Simulation summary

compound, symmetry, case, lab value, method, remark, result
IrSbSe, P2₁/c, -, "IrSbSe (pyrite type, P213): density 11.04 g/cm³ (298 K, ordered, X-ray density)", r²SCAN, -, convex hull distance ΔE_hull 21 meV/atom; cohesion energy 4.59 eV atom⁻¹; calculated density 10.42 g/cm^3; ΔH_f (incl. SOC) -0.515 eV atom⁻¹
HfGe2O6, C2/c, -, -, r²SCAN, -, centre wavenumber of the strongest Raman band 392 cm⁻¹; Raman peak area percent (strongest line) 20; scattering efficiency of the strongest Raman line 76 ×10⁻⁹ per cm per sr; Raman efficiency summed over all modes 370 ×10⁻⁹ per cm per sr; average high-frequency dielectric constant ε_∞ 3.19
La₃Ni₂Si₃, Cmcm, -, -, r²SCAN, -, calculated density 5.86 g/cm^3; energy above the lowest-energy combination of other phases 33 meV/atom; cohesion energy 5.13 eV atom⁻¹; total density of states (TDOS) at E_F 0.53 per eV per atom
IrLaNi, Imma, -, -, r²SCAN, -, unsigned quadrupole coupling constant (QCC) of Ni 10.3 MHz; highest NQR transition frequency for Ni 5.43 MHz
LaPtRhSn₂, P4/nmm, -, -, r²SCAN, -, electric field gradient V_zz at La 4.18 ×10²¹ V/m²; asymmetry parameter of the electric field gradient at La 0.01; unsigned quadrupole coupling constant (QCC) of La 20.8 MHz; highest NQR transition frequency for La 4.46 MHz; electric field gradient V_zz at Rh -1.61 ×10²¹ V/m²; asymmetry parameter of the electric field gradient at Rh 0.00
Ba₂HN, R-3m, sodium dopant on a barium site (Na(Ba)), -, DD-RSH-CAM, further charges may be stable, E(2+/-) - E_VBM 1.58 eV; E_CBM - E(2+/-) 0.83 eV
BiSbU, P4/nmm, "(001) biaxial strain, ε = +1.2%", -, GGA-PBEsol, -, computed E_g 0.0 eV
Ba₄MnSb₄, P4₂/nmc, -, -, r2SCAN+rVV10, -, computed E_g 0.0 eV
RbKTe5, Cm, -, -, r2SCAN+rVV10, -, volume per atom 38 Å³ per atom
HgZn2SeTe2, Imm2, -, -, r²SCAN, -, lowest Γ-point phonon frequency excluding acoustic modes (imaginary reported as negative) 26.93 cm⁻¹
Al₉CuSc₂, P4/mmm, -, -, r²SCAN, -, ⟨q_Bader⟩(Sc) 1.26 e; ⟨q_Bader⟩(Cu) -0.81 e; ⟨q_Bader⟩(Al) -0.19 e
HgI₄Zr₂, C2/m, -, -, HSE, -, computed minimum direct band gap 0.81 eV; computed energy gap including spin-orbit interaction 0.69 eV; computed direct band gap with SOC 0.80 eV
Pd₆Pt₂Sn, C2/m, -, -, r²SCAN, -, occupation n_4d per Pd atom 9.3; occupied Pd 4d band center relative to the Fermi level -2.62 eV; occupation n_5d per Pt atom 9.0; occupied Pt 5d band center relative to the Fermi level -3.02 eV; occupation n_5s per Sn atom 1.3; occupied Sn 5s band center relative to the Fermi level -8.47 eV
Rb2Cu2TiS4, "P42/mcm, No. 132", "Er dopant on a Cu site, in the growth limit that most favours this defect", -, r2SCAN with HSE06 band edges, further charges may be stable, defect formation energy of the +2 charge state for E_F at the valence band edge 0.15 eV; defect formation energy of the +1 charge state for E_F at the valence band edge 1.69 eV; defect formation energy of the 0 charge state for E_F at the valence band edge 3.13 eV
I₂O₆S, C2/c, oxygen self-interstitial (Oᵢ), -, HSE, -, E(+/0) - E_VBM 0.42 eV; E_CBM - E(+/0) 2.66 eV; E(0/2-) - E_VBM 2.51 eV; E_CBM - E(0/2-) 0.57 eV
Bi₂F₁₁Fe, Ibam, -, -, r2SCAN+U, -, electric field gradient V_zz at Bi 11.0 ×10²¹ V/m²; asymmetry parameter of the electric field gradient at Bi 0.20; unsigned quadrupole coupling constant (QCC) of Bi 112 MHz; highest NQR transition frequency for Bi 18.6 MHz; electric field gradient V_zz at Fe 10.7 ×10²¹ V/m²; asymmetry parameter of the electric field gradient at Fe 0.33